Computed values

Mg3ZnO4 [P-43m] by r²SCAN → vibrational entropy (50 K) 5.6 J/(mol K), vibrational entropy (100 K) 25.6 J/(mol K), vibrational entropy (200 K) 79.2 J/(mol K), vibrational entropy (298 K) 131.2 J/(mol K), vibrational entropy (600 K) 248.8 J/(mol K), vibrational entropy (1000 K) 345.6 J/(mol K)
strontium platinum oxide SrPt₂O₆ [P-31m] by r²SCAN → vibrational entropy (50 K) 19.8 J/(mol K), vibrational entropy (100 K) 56.7 J/(mol K), vibrational entropy (200 K) 128.7 J/(mol K), vibrational entropy (298 K) 189.9 J/(mol K), vibrational entropy (600 K) 324.9 J/(mol K), vibrational entropy (1000 K) 433.8 J/(mol K)
B₆CdO₁₈Sr₆Zr [R-3] by r²SCAN → vibrational entropy (50 K) 51 J/(mol K), vibrational entropy (100 K) 182 J/(mol K), vibrational entropy (200 K) 435 J/(mol K), vibrational entropy (298 K) 634 J/(mol K), vibrational entropy (600 K) 1072 J/(mol K), vibrational entropy (1000 K) 1443 J/(mol K)
Co2NbSn [Fm-3m] by r²SCAN → vibrational entropy (50 K) 8.0 J/(mol K), vibrational entropy (100 K) 36.8 J/(mol K), vibrational entropy (200 K) 89.2 J/(mol K), vibrational entropy (298 K) 125.6 J/(mol K), vibrational entropy (600 K) 193.2 J/(mol K), vibrational entropy (1000 K) 243.6 J/(mol K)
AlGeS [R-3m] by r2SCAN+rVV10 → vibrational entropy (50 K) 7.8 J/(mol K), vibrational entropy (100 K) 23.4 J/(mol K), vibrational entropy (200 K) 54.9 J/(mol K), vibrational entropy (298 K) 79.5 J/(mol K), vibrational entropy (600 K) 128.1 J/(mol K), vibrational entropy (1000 K) 165.6 J/(mol K)
barium aluminum phosphide Ba₃Al₂P₄ [C2/c] by r2SCAN+rVV10 → vibrational entropy (50 K) 40.5 J/(mol K), vibrational entropy (100 K) 106.2 J/(mol K), vibrational entropy (200 K) 216.0 J/(mol K), vibrational entropy (298 K) 294.3 J/(mol K), vibrational entropy (600 K) 443.7 J/(mol K), vibrational entropy (1000 K) 556.2 J/(mol K)
SrZrTeO6 [P-31c] by r²SCAN → vibrational entropy (50 K) 16.2 J/(mol K), vibrational entropy (100 K) 50.4 J/(mol K), vibrational entropy (200 K) 120.6 J/(mol K), vibrational entropy (298 K) 181.8 J/(mol K), vibrational entropy (600 K) 315.0 J/(mol K), vibrational entropy (1000 K) 423.9 J/(mol K)
alpha-zinc chloride (ZnCl2) by r2SCAN+rVV10 → vibrational entropy (50 K) 17.4 J/(mol K), vibrational entropy (100 K) 42.6 J/(mol K), vibrational entropy (200 K) 81.3 J/(mol K), vibrational entropy (298 K) 108.0 J/(mol K), vibrational entropy (600 K) 158.4 J/(mol K), vibrational entropy (1000 K) 195.9 J/(mol K); vs experiment: standard entropy 111.5 J/(mol K) (α, 298 K)
lithium strontium cobalt nitride LiSr₂CoN₂ [P4₂/mnm] by r²SCAN → vibrational entropy (50 K) 12.6 J/(mol K), vibrational entropy (100 K) 45.0 J/(mol K), vibrational entropy (200 K) 106.8 J/(mol K), vibrational entropy (298 K) 154.2 J/(mol K), vibrational entropy (600 K) 249.0 J/(mol K), vibrational entropy (1000 K) 323.4 J/(mol K)
As₂O₈Pd₃ [P-1] by r²SCAN → vibrational entropy (50 K) 25 J/(mol K), vibrational entropy (100 K) 77 J/(mol K), vibrational entropy (200 K) 179 J/(mol K), vibrational entropy (298 K) 265 J/(mol K), vibrational entropy (600 K) 455 J/(mol K), vibrational entropy (1000 K) 611 J/(mol K)
Ta2O5 [Cm] by r²SCAN → vibrational entropy (50 K) 10.5 J/(mol K), vibrational entropy (100 K) 34.3 J/(mol K), vibrational entropy (200 K) 86.1 J/(mol K), vibrational entropy (298 K) 131.6 J/(mol K), vibrational entropy (600 K) 233.8 J/(mol K), vibrational entropy (1000 K) 317.8 J/(mol K); vs experiment: Ta2O5 (β): standard entropy 143.1 J/(mol K) (298 K)
Ag2HgSnS4 [I-42m] by r2SCAN+rVV10 → vibrational entropy (50 K) 80.0 J/(mol K), vibrational entropy (100 K) 151.2 J/(mol K), vibrational entropy (200 K) 256.0 J/(mol K), vibrational entropy (298 K) 327.2 J/(mol K), vibrational entropy (600 K) 461.6 J/(mol K), vibrational entropy (1000 K) 562.4 J/(mol K)
La₆O₁₂Te [R-3] by r²SCAN → vibrational entropy (50 K) 34 J/(mol K), vibrational entropy (100 K) 122 J/(mol K), vibrational entropy (200 K) 298 J/(mol K), vibrational entropy (298 K) 443 J/(mol K), vibrational entropy (600 K) 741 J/(mol K), vibrational entropy (1000 K) 975 J/(mol K)
Na₄O₆SbSc [C2] by r²SCAN → vibrational entropy (50 K) 10 J/(mol K), vibrational entropy (100 K) 47 J/(mol K), vibrational entropy (200 K) 144 J/(mol K), vibrational entropy (298 K) 230 J/(mol K), vibrational entropy (600 K) 415 J/(mol K), vibrational entropy (1000 K) 562 J/(mol K)
C₄H₆O₇Sr [P2₁] by r2SCAN+rVV10 → vibrational entropy (50 K) 23 J/(mol K), vibrational entropy (100 K) 72 J/(mol K), vibrational entropy (200 K) 162 J/(mol K), vibrational entropy (298 K) 238 J/(mol K), vibrational entropy (600 K) 419 J/(mol K), vibrational entropy (1000 K) 592 J/(mol K)
AsCaP [C2] by r²SCAN → vibrational entropy (50 K) 7.8 J/(mol K), vibrational entropy (100 K) 28.8 J/(mol K), vibrational entropy (200 K) 66.0 J/(mol K), vibrational entropy (298 K) 92.4 J/(mol K), vibrational entropy (600 K) 142.5 J/(mol K), vibrational entropy (1000 K) 180.3 J/(mol K)
CdSeO₄·H₂O [P2₁/c] by r²SCAN → vibrational entropy (50 K) 18.9 J/(mol K), vibrational entropy (100 K) 54.0 J/(mol K), vibrational entropy (200 K) 117.9 J/(mol K), vibrational entropy (298 K) 169.2 J/(mol K), vibrational entropy (600 K) 283.5 J/(mol K), vibrational entropy (1000 K) 380.7 J/(mol K)
botallackite (copper oxychloride) (Cu2(OH)3Cl) by r2SCAN+rVV10 → vibrational entropy (50 K) 13.5 J/(mol K), vibrational entropy (100 K) 45.0 J/(mol K), vibrational entropy (200 K) 105.3 J/(mol K), vibrational entropy (298 K) 154.8 J/(mol K), vibrational entropy (600 K) 267.3 J/(mol K), vibrational entropy (1000 K) 363.6 J/(mol K)
B₂GeO₈Tb₂ [Pbcn] by r²SCAN → vibrational entropy (50 K) 13 J/(mol K), vibrational entropy (100 K) 48 J/(mol K), vibrational entropy (200 K) 127 J/(mol K), vibrational entropy (298 K) 199 J/(mol K), vibrational entropy (600 K) 372 J/(mol K), vibrational entropy (1000 K) 523 J/(mol K)
FHoMoO₄ [P2₁/c] by r²SCAN → vibrational entropy (50 K) 11.9 J/(mol K), vibrational entropy (100 K) 42.7 J/(mol K), vibrational entropy (200 K) 103.6 J/(mol K), vibrational entropy (298 K) 152.6 J/(mol K), vibrational entropy (600 K) 256.2 J/(mol K), vibrational entropy (1000 K) 340.2 J/(mol K)
V9S8 [P1] by r²SCAN → vibrational entropy (50 K) 17 J/(mol K), vibrational entropy (100 K) 87 J/(mol K), vibrational entropy (200 K) 262 J/(mol K), vibrational entropy (298 K) 403 J/(mol K), vibrational entropy (600 K) 678 J/(mol K), vibrational entropy (1000 K) 891 J/(mol K)
GeNaO₅Sb [C2/c] by r²SCAN → vibrational entropy (50 K) 9.6 J/(mol K), vibrational entropy (100 K) 36.8 J/(mol K), vibrational entropy (200 K) 99.2 J/(mol K), vibrational entropy (298 K) 152.0 J/(mol K), vibrational entropy (600 K) 268.0 J/(mol K), vibrational entropy (1000 K) 364.0 J/(mol K)
Sc2Co3Si [P63/mmc] by r²SCAN → vibrational entropy (50 K) 7.2 J/(mol K), vibrational entropy (100 K) 39.0 J/(mol K), vibrational entropy (200 K) 109.2 J/(mol K), vibrational entropy (298 K) 161.4 J/(mol K), vibrational entropy (600 K) 261.0 J/(mol K), vibrational entropy (1000 K) 336.0 J/(mol K)
CdN₃O₆Rb [R3] by r²SCAN → vibrational entropy (50 K) 38 J/(mol K), vibrational entropy (100 K) 110 J/(mol K), vibrational entropy (200 K) 218 J/(mol K), vibrational entropy (298 K) 292 J/(mol K), vibrational entropy (600 K) 443 J/(mol K), vibrational entropy (1000 K) 570 J/(mol K)